Computed values

HfTiCu3 (P4/nmm) | r²SCAN | 5d-projected local density of states at the Fermi level per eV per hafnium atom: 0.51 | 3d-projected local density of states at the Fermi level per eV per titanium atom: 0.47 | 3d-projected local density of states at the Fermi level per eV per copper atom: 0.042
ZrZnGe (Pnma) | r²SCAN | electric field gradient V_zz at Zr: -3.71 ×10²¹ V/m² | Zr quadrupolar asymmetry parameter η_Q: 0.11 | absolute value of eQV_zz/h at the zirconium nucleus: 15.8 MHz | frequency of the uppermost Zr NQR line: 4.73 MHz | electric field gradient V_zz at Zn: 2.91 ×10²¹ V/m² | Zn quadrupolar asymmetry parameter η_Q: 0.31
C12H8O4 (P-1) | r2SCAN+rVV10 | conduction-band effective mass: 2.60 m_0
Rb2BaCd2S4 (C2/m) | v2-sregTM (remark: doubtful) | harmonic mean of the directional hole effective masses: 1.404 m_0
BaCu2GaSn (P4/nmm) | r²SCAN | unscreened Drude plasma energy: 4.33 eV | lowest principal unscreened plasma frequency: 1.84 eV | lowest volume plasmon energy E_p: 11.54 eV | −ε′/ε″ (633 nm): 0.64 | α_s (opaque sample): 38 % | VLT (10 nm film): 32 %
VPt6Au (P4/mmm) | r²SCAN | largest on-site spin moment (sphere-integrated): 1.17 μ_B
Y6BiO12 (R-3), -2.4% uniaxial strain along [0001], other dimensions held | LDA | density of states within about 0.4 eV of the Fermi energy: 0.556 states/eV per atom
Rb2AgLaCl6 (Fm-3m), +0.75% biaxial strain in the (110) plane | PET-MAD-S 1.6 (machine-learned potential) | V/N: 32.6 A^3/atom
Zr4CTe5 (C2/m) | r2SCAN+rVV10 | lightness (L*): 68 | redness (a*): -1 | CIELAB b*: 2 | chroma (C*_ab): 2
ScAgZn2 (Fm-3m), (110) slab, 18.0 Å film | r²SCAN | density of states within about 0.2 eV of the Fermi energy: 0.361 states/eV per atom
BaIn2Ga2 (I4/mmm) | r²SCAN | C11: 58.8 GPa | C12: 38.4 GPa | C13: 32.5 GPa | C33: 74.9 GPa | C44: 21.6 GPa | C66: 24.7 GPa
MgVO2 (R-3m) | HSE06 | calculated smallest valence-to-conduction band separation at the same k-point: 3.46 eV | ρ: 4.65 g cm⁻³ | energy above the convex hull of competing phases: -7 meV per atom